Calculated properties

T′-phase La2CuO4, (110) biaxial strain, ε = +2% by PET-MAD-S 1.6 (machine-learned potential) -> minimum optical phonon frequency ω_min at the Γ point (imaginary modes negative) 107.5 1/cm
FeCr2TiO6 (space group P1) by r2SCAN+U -> Curie temperature T_C 88 K, T_ord (mean field) 146 K, Weiss temperature θ_W -95 K, magnon bandwidth 29 meV, spin-wave stiffness coefficient 66 meV Å², A_ex 0.53 pJ/m
Rb2PdH6 (space group Fm-3m) by PET-OMAD-S (machine-learned potential) -> formation energy -0.28 eV per atom
olivine-type Mg2GeSe4 by r²SCAN -> m_e* (DOS) 0.77 m_0, conduction band effective density of states N_c at 300 K 1.7e+19 cm⁻³, energy difference between the first and second conduction bands 0.22 eV, hole effective mass 1.3 m_0, valence-band density-of-states effective mass 1.5 m_0, N_v at 300 K 4.5e+19 cm⁻³
Mg2AgGe2 (space group P4/mbm) by r²SCAN -> theoretical band-gap energy 0.00 eV
(100)-oriented Y2CrS4 surface (space group Pca2_1), S-terminated, with 2 S beneath, from the bulk band edges by HSE06 -> conduction band minimum below the vacuum level 4.13 eV
Pt3Mg7 (space group Im-3m) by MACE-MPA-0 (machine-learned potential) -> minimum optical phonon frequency ω_min at the Γ point (imaginary modes negative) -39.33 1/cm
Ir8PdZnB6 (space group Pmmm) by r²SCAN -> unscreened Drude plasma energy 5.36 eV, lowest bare plasma energy over all polarisations 2.43 eV, solar absorptance of an opaque sample 42 %, T_vis of a 10 nm film 29 %, hyperbolic window width 0.00 eV, ⟨ε_2^inter⟩ (800–2500 nm) 27
BaSi7N10 (space group Pc), T/K = 600 by r²SCAN -> 50% quantile of the κ_L-weighted phonon frequency distribution 181 1/cm, 90% quantile of the κ_L-weighted phonon frequency distribution 548 1/cm
Sr2Ca3Rh2 (space group C2/m) by r²SCAN -> reflectance at 450 nm 50 %, reflectance at 550 nm 49 %, reflectance at 633 nm 52 %, reflectance at 650 nm 52 %
NpAsS (space group P4/nmm) by r²SCAN -> D(E) averaged from about 0.2 eV below to about 0.2 eV above E_F 0.498 states/eV per atom, spin polarisation near the Fermi level 69.57 %, largest atomic spin magnetic moment 3.556 μB
CaAl2Se4 (space group Cccm) by r2SCAN+rVV10 -> electron effective mass along a 0.26 m_0, electron mass parallel to the c-axis 0.82 m_0, electron effective mass along b 1.4 m_0
Sc4MgPd3 (space group P4/mmm) by r²SCAN -> volume per atom 18.8 Å³ per atom
amorphous Al0.45Ti0.3Hf0.25Ox by r2SCAN+rVV10 (remark: a learned potential made the glass; this method failed its lab check; its conductivities tend to be low) -> 600 K thermal conductivity by the Allen-Feldman (AF) method 1.25 W/(m·K)
TiWRe2 (space group R-3m), gap: HSE06, wavelength: 365, period: 100, width: 30, height: 150 by Meep, on PBEsol -> WGP extinction ratio at λ = 365 nm 46.5 dB, TM transmittance of the wire grid at 365 nm 60 %
La2NiRuB2N2 (space group P-4m2) by r²SCAN -> unscreened Drude plasma energy 3.57 eV, lowest bare plasma energy over all polarisations 3.20 eV, lowest plasmon energy ħω_pl 12.77 eV, solar absorptance of an opaque sample 54 %, T_vis of a 10 nm film 29 %, hyperbolic window width 0.00 eV